[r²SCAN+U] orthorhombic ClO12U5 (Pmma, No. 51): sizes of spin moments (with spin-orbit coupling, U) = 0.82 μB
[r2SCAN] tetragonal BNiRu2Y (P4/mmm, No. 123): permittivity at 633 nm (ε1) = 3.2, permittivity at 633 nm (ε2) = 22
[r2SCAN] monoclinic Cu2F3 (C2/c, No. 15): nearest neighbours (Cu–F) = 1.95 Å
[r2SCAN] orthorhombic EuGe2Ir (Cmcm, No. 63): highest phonon frequency = 255 cm-1, mean phonon frequency = 131 cm-1, Debye temperature of the mean phonon frequency = 252 K, widest phonon gap = 0 cm-1, zero point energy = 24.4 meV/atom, isochoric specific heat at 298 K = 0.196 J/(g K)
[r2SCAN] tetragonal CuHfSi2(001) slab (P4/nmm, No. 129), Si-terminated, with Hf beneath: work function = 4.19 eV
[r²SCAN+SOC] monoclinic F8SnY2 (C2/m, No. 12), p-type conduction: Seebeck coefficient at 300 K (doping 1e+18 per cm³) = 658 μV/K, Seebeck coefficient at 300 K (doping 1e+19 per cm³) = 460 μV/K, Seebeck coefficient at 300 K (doping 1e+20 per cm³) = 262 μV/K, Seebeck coefficient at 300 K (doping 1e+21 per cm³) = 79 μV/K
[r2SCAN] tetragonal Sn2Ti (I4/mcm, No. 140): density = 6.78 g/cm³, cohesive energy = 3.92 eV/atom, states at Fermi level = 0.368 per eV per atom
[r²SCAN+U shifted to the HSE06 gap] trigonal CrO6SbSn (P-31c, No. 163): onset of direct absorption at 1 per μm = 3.90 eV, calculated onset above band gap = 1.03 eV, onset of direct absorption at 10 per μm = 4.72 eV, direct absorption at 589 nm = 0.00 per μm, efficiency of an ideal solar cell 0.5 μm thick by direct absorption = 0.6 %
[PBE0] corundum (aluminium oxide), vacancy-F pair (V_O–F_O): binding energy (positive if they attract) (F_O(+1) + v_O(+2) → F_O–v_O(+3)) = -0.63 eV, binding energy (positive if they attract) (F_O(+1) + v_O(+1) → F_O–v_O(+2)) = -0.39 eV, binding energy (positive if they attract) (F_O(+1) + v_O(0) → F_O–v_O(+1)) = 0.05 eV, binding energy (positive if they attract) (F_O(+1) + v_O(-1) → F_O–v_O(0)) = 1.27 eV, binding energy (positive if they attract) (F_O(-1) + v_O(0) → F_O–v_O(-1)) = 1.32 eV
[r2SCAN] tetragonal AuBiMg2 (P4/mmm, No. 123): states at Fermi level with spin-orbit coupling = 0.34 per eV per atom
[r2SCAN] orthorhombic SnB4O7 (tin tetraborate) (Pmn21, No. 31): rms displacement along one axis at 298 K (Sn) = 0.088 Å, rms displacement along one axis at 298 K (B) = 0.059 Å, rms displacement along one axis at 298 K (O) = 0.064 Å
[r²SCAN+rVV10] rhombohedral AsP3Te4Y8 (R-3m, No. 166): width of hyperbolic range = 0.51 eV, mean interband ε2 from 800 to 2500 nm = 3.5